{"formula": "Er3Si5/Si (111) metal-semiconductor junction, with interfacial Li", "xc": "r2SCAN with HSE06 band edges", "remark": "this method failed its lab check; 4f levels left out", "n-type SBH [eV]": 0.54, "p-type SBH [eV]": 0.58}
{"formula": "In6YLa", "sg": "P4/mmm, tetragonal", "case": "Al_In (next to 8 In, 2 La and 2 Y), site fraction 1/24", "xc": "DFT-r2SCAN", "a [Å]": 4.683, "c-axis lattice parameter [Å]": 9.354, "average distance from the impurity site to the 12 nearest atoms [Å]": 3.271, "per-atom volume change ΔV/V0 [%]": -0.802}